We ran r²SCAN shifted to the HSE06 gap on AcScP2O8 (P-3m1) and found that its static refractive index n(0) is 1.70, its high-frequency dielectric constant is 2.88, its refractive index n (λ = 589 nm) is 1.71, its optical anisotropy Δn in the long-wavelength limit is 0.033, its birefringence value (Δn) at λ = 589 nm is 0.033 and its Abbe number (νd) is 61.
We ran r²SCAN+rVV10 shifted to the HSE06 gap on AlHSe (Pnnm) and found that its static refractive index n(0) is 2.17, its high-frequency dielectric constant is 4.72, its refractive index n (λ = 589 nm) is 2.25, its optical anisotropy Δn in the long-wavelength limit is 0.109, its birefringence value (Δn) at λ = 589 nm is 0.122 and its Abbe number (νd) is 21.
We ran r²SCAN+rVV10 shifted to the HSE06 gap on SrCaCdBr6 (P-31c) and found that its static refractive index n(0) is 1.82, its high-frequency dielectric constant is 3.31, its refractive index n (λ = 589 nm) is 1.86, its optical anisotropy Δn in the long-wavelength limit is 0.013, its birefringence value (Δn) at λ = 589 nm is 0.014 and its Abbe number (νd) is 30.
When C9H18ClN (P21) is calculated with r²SCAN+rVV10 shifted to the HSE06 gap, the static refractive index n(0) is 1.62, the high-frequency dielectric constant is 2.62, the refractive index n (λ = 589 nm) is 1.63, the optical anisotropy Δn in the long-wavelength limit is 0.013, the birefringence value (Δn) at λ = 589 nm is 0.013 and the Abbe number (νd) is 61.
When In2Na2TeS6 (C2/m) is calculated with r²SCAN shifted to the HSE06 gap, the static refractive index n(0) is 2.75, the high-frequency dielectric constant is 7.57, the refractive index n (λ = 589 nm) is 3.15, the optical anisotropy Δn in the long-wavelength limit is 0.289, the birefringence value (Δn) at λ = 589 nm is 0.472 and the direct absorption onset at α = 1 μm⁻¹ is 2.64 eV.
When ScAgTe2 (R3m) is calculated with r²SCAN+rVV10 shifted to the HSE06 gap, the static refractive index n(0) is 3.10, the high-frequency dielectric constant is 9.59, the refractive index n (λ = 589 nm) is 4.17, the optical anisotropy Δn in the long-wavelength limit is 0.046, the birefringence value (Δn) at λ = 589 nm is 0.005 and the direct absorption onset at α = 1 μm⁻¹ is 1.82 eV.
We ran r²SCAN+rVV10 shifted to the HSE06 gap on Cs3Ge2Br4Cl3 (Imm2) and found that its static refractive index n(0) is 2.17, its high-frequency dielectric constant is 4.69, its refractive index n (λ = 589 nm) is 2.36, its optical anisotropy Δn in the long-wavelength limit is 0.230, its birefringence value (Δn) at λ = 589 nm is 0.313 and its direct absorption onset at α = 1 μm⁻¹ is 1.75 eV.
When DyI3O9 (P2_1/c) is calculated with r²SCAN shifted to the HSE06 gap, the static refractive index n(0) is 1.97, the high-frequency dielectric constant is 3.90, the refractive index n (λ = 589 nm) is 2.02, the optical anisotropy Δn in the long-wavelength limit is 0.096, the birefringence value (Δn) at λ = 589 nm is 0.105 and the Abbe number (νd) is 29.
We ran r²SCAN shifted to the HSE06 gap on KPaAs2O8 (P-3m1) and found that its static refractive index n(0) is 1.71, its high-frequency dielectric constant is 2.93, its refractive index n (λ = 589 nm) is 1.74, its optical anisotropy Δn in the long-wavelength limit is 0.067, its birefringence value (Δn) at λ = 589 nm is 0.070 and its Abbe number (νd) is 38.
We ran r²SCAN shifted to the HSE06 gap on AlN (R3m) and found that its static refractive index n(0) is 2.00, its high-frequency dielectric constant is 4.01, its refractive index n (λ = 589 nm) is 2.04, its optical anisotropy Δn in the long-wavelength limit is 0.016, its birefringence value (Δn) at λ = 589 nm is 0.018 and its Abbe number (νd) is 42. In experiments on AlN (P63mc), the refractive index is 2.19 (at 589 nm) and the electronic permittivity is 4.6.
We ran r²SCAN+rVV10 shifted to the HSE06 gap on C12H12CuN8 (P-1) and found that its static refractive index n(0) is 1.88, its high-frequency dielectric constant is 3.53, its refractive index n (λ = 589 nm) is 1.96, its optical anisotropy Δn in the long-wavelength limit is 0.523, its birefringence value (Δn) at λ = 589 nm is 0.592 and its direct absorption onset at α = 1 μm⁻¹ is 2.70 eV.
When MgOHCl (P6_3mc) is calculated with r²SCAN+rVV10 shifted to the HSE06 gap, the static refractive index n(0) is 1.69, the high-frequency dielectric constant is 2.84, the refractive index n (λ = 589 nm) is 1.70, the optical anisotropy Δn in the long-wavelength limit is 0.020, the birefringence value (Δn) at λ = 589 nm is 0.020 and the Abbe number (νd) is 58.